[LDA] PdSnSb2 (Cmmm): lowest optical phonon frequency at Γ (imaginary shown as negative) = 64.93 cm^-1
[GGA-PBEsol] NaCaLaBr6 (P3), on the lattice of NaSrLaBr6: lowest optical phonon frequency at Γ (imaginary shown as negative) = 48.37 cm^-1, orientationally averaged electronic relative permittivity ε_r,∞ = 4.185, orientationally averaged refractive index in the long-wavelength limit = 2.046, linear birefringence (e-ray index minus o-ray index) = 0.048
[r²SCAN] Mn4GaAl (Cmmm), -2.4% biaxial strain in the (001) plane: lowest optical phonon frequency at Γ (imaginary shown as negative) = 208.2 cm^-1
[r²SCAN] Zr3Ru (Immm): lowest optical phonon frequency at Γ (imaginary shown as negative) = 107.9 cm^-1
[rev-vdW-DF2] silicon diselenide (P6322): lowest optical phonon frequency at Γ (imaginary shown as negative) = -141.8 cm^-1
[GGA-PBEsol] Cu2In4SbPS4 (C222): lowest optical phonon frequency at Γ (imaginary shown as negative) = 41.17 cm^-1
[HSE] TiRu2 (Fd-3m), lattice fixed to that of TiCo2: lowest optical phonon frequency at Γ (imaginary shown as negative) = -158.1 cm^-1
[HSE] gallium arsenide (P42/mnm), under biaxial strain of +3.6% in the (001) plane, other dimensions fixed: lowest optical phonon frequency at Γ (imaginary shown as negative) = 42.58 cm^-1
[PET-OMat-S (machine-learned potential)] BaAgSi6 (P4/mmm): lowest optical phonon frequency at Γ (imaginary shown as negative) = 67.04 cm^-1
[GGA-PBEsol] Nb2TiMo3 (Cmm2): lowest optical phonon frequency at Γ (imaginary shown as negative) = 65.13 cm^-1, λ = 0.950, electron mean free path at 300 K = 4.437 nm
[PET-MAD-S 1.6 (machine-learned potential)] CaSnTeO6 (P312): lowest optical phonon frequency at Γ (imaginary shown as negative) = 129.1 cm^-1, average lattice thermal conductivity at 300 K = 10.80 W m-1 K-1, κ_lat ⊥ c at 300 K = 13.57 W m-1 K-1, lattice thermal conductivity parallel to c (300 K) = 5.266 W m-1 K-1, isotropic average of the lattice thermal conductivity tensor at 300 K in the absence of isotopic disorder = 11.10 W m-1 K-1
[LDA] 2H-gold, uniaxial [11-20] strain of -0.5%: lowest optical phonon frequency at Γ (imaginary shown as negative) = 31.78 cm^-1